Crystal	Space group	Method	Remark	Result
Ag7Au5	Pmm2, orthorhombic	r²SCAN	-	density of states at the Fermi level with spin-orbit coupling 0.26 per eV per atom
LaCr4Al8	I4/mmm, tetragonal	r²SCAN	-	La 5d partial density of states at the Fermi level per eV per La atom 0.39; La 4f partial density of states at the Fermi level per eV per La atom 0.048; Cr 3d partial density of states at the Fermi level per eV per Cr atom 0.37; Al 3p partial density of states at the Fermi level per eV per Al atom 0.13
Y3PdAg2In3	P-62m, hexagonal	r²SCAN	-	ΔE_f -0.64 eV atom⁻¹
Fe6Co3Ni	Amm2, orthorhombic	EAM (force field)	doubtful: the cell and its end members may not have kept one structure	mixing energy relative to Fe3Co2 and Fe3Ni2 in the Fmmm structure -7.777 meV atom⁻¹